| crystal | symmetry | system | theory | Ir isomer shift relative to Ir metal [mm/s] |
|---|---|---|---|---|
| Sr$_2$RhIrZn$_6$ | R-3m | Mössbauer signal from 193Ir nuclei | r²SCAN | 0.55 |
| CaLaIrO$_6$ | P-31c | Mössbauer signal from 193Ir nuclei | r²SCAN | 1.62 |
| Ba$_2$IrPtN | P4/mmm | Mössbauer signal from 193Ir nuclei | r²SCAN+rVV10 | 2.17 |
| Sc$_3$Rh$_2$Ir | P-3m1 | Mössbauer signal from 193Ir nuclei | r²SCAN | 1.48 |
| Ba$_3$IrO$_6$ | Fm-3m | Mössbauer signal from 193Ir nuclei | r²SCAN | 1.22 |
| SrIr$_3$Cu$_2$ | P6/mmm | Mössbauer signal from 193Ir nuclei | r²SCAN | 1.11 |
| Th$_3$Ir$_2$Ge$_4$ | C2/m | Mössbauer signal from 193Ir nuclei | r²SCAN | 0.71 |
| Sr$_2$PtIrN$_2$ | Pmmm | Mössbauer signal from 193Ir nuclei | r²SCAN | 1.82 |
| IrPdAl$_2$ | P4/mmm | Mössbauer signal from 193Ir nuclei | r²SCAN | -0.22 |
| Fe4RhIr | C2/m | 193Ir Mössbauer spectrum | r²SCAN | 0.31 |
| NaBaIr | R-3m | Mössbauer signal from 193Ir nuclei | r²SCAN | 2.30 |
| Sr$_3$Ir$_2$Sn$_4$ | C2/m | Mössbauer signal from 193Ir nuclei | r²SCAN | -0.49 |